1. ZrMnAu6 [No. 12]: r2SCAN on-site magnetic moment m_Mn 4.36 μ_B
2. Y3AgC [Pnma]: r2SCAN on-site magnetic moment m_C -0.05 μ_B
3. Ba6CmO8 [No. 225]: r2SCAN Cm local moment mCm 5.61 μ_B
4. CaY2Mg6 [No. 191]: r2SCAN on-site magnetic moment m_Y 0.13 μ_B
5. Fe2CrGe [No. 216]: r2SCAN on-site magnetic moment m_Cr -2.70 μ_B, on-site magnetic moment m_Ge 0.06 μ_B
6. BaAmVO4 [No. 107]: r2SCAN+U on-site magnetic moment m_Am 5.77 μ_B, on-site magnetic moment m_V 1.31 μ_B
7. La6NiCl11 [No. 12]: r2SCAN+rVV10 on-site magnetic moment m_Ni 0.16 μ_B
8. Ta3V(PO4)6 [No. 1]: r2SCAN+U on-site magnetic moment m_V 1.55 μ_B
9. Ba2MgCuZn2 [No. 72]: r2SCAN on-site magnetic moment m_Ba 0.05 μ_B
10. CrFeCo2 [No. 123]: r2SCAN on-site magnetic moment m_Cr -2.96 μ_B, on-site magnetic moment m_Fe 2.70 μ_B, on-site magnetic moment m_Co 1.33 μ_B
11. CrFeNi [No. 107]: r2SCAN on-site magnetic moment m_Cr -2.39 μ_B, on-site magnetic moment m_Fe 2.99 μ_B, on-site magnetic moment m_Ni -0.37 μ_B
12. YHfNi10 [No. 47]: r2SCAN on-site magnetic moment m_Y -0.06 μ_B, on-site magnetic moment m_Hf -0.08 μ_B
13. CsBaNpO4 [I4mm]: r2SCAN on-site magnetic moment m_Np 1.72 μ_B
14. Zr2TiNbO [No. 123]: r2SCAN on-site magnetic moment m_Ti 0.24 μ_B, on-site magnetic moment m_Nb -0.12 μ_B
15. Ti2CrCo [No. 225]: r2SCAN on-site magnetic moment m_Ti -0.56 μ_B, on-site magnetic moment m_Cr 2.44 μ_B, on-site magnetic moment m_Co 1.49 μ_B
16. T-phase Mg3Mn2Al18: r2SCAN on-site magnetic moment m_Mn 2.29 μ_B
17. CsNaNpBr6 [P-31c]: r2SCAN+rVV10 on-site magnetic moment m_Np 2.97 μ_B
18. Sc8CoAl2 [No. 71]: r2SCAN on-site magnetic moment m_Co -0.67 μ_B, on-site magnetic moment m_Al -0.05 μ_B
19. BaCoFeCmO6 [No. 8]: r2SCAN+U on-site magnetic moment m_Co -1.92 μ_B, on-site magnetic moment m_Fe -3.57 μ_B, Cm local moment mCm 6.58 μ_B
20. V4Cr2Ga3N3 [No. 15]: r2SCAN on-site magnetic moment m_Cr 2.28 μ_B
21. Co8Cu [No. 139]: r2SCAN on-site magnetic moment m_Cu 0.07 μ_B
22. C12H24Cl4CuN6O8S2 [No. 2]: r2SCAN+rVV10 on-site magnetic moment m_Cu 0.66 μ_B
23. BiCoOsO6 [No. 149]: r2SCAN+U on-site magnetic moment m_Co 0.04 μ_B, on-site magnetic moment m_Os 0.93 μ_B, on-site magnetic moment m_O 0.07 μ_B
24. Fe3Ni3Rh2 [Pmmm]: r2SCAN on-site magnetic moment m_Rh 0.78 μ_B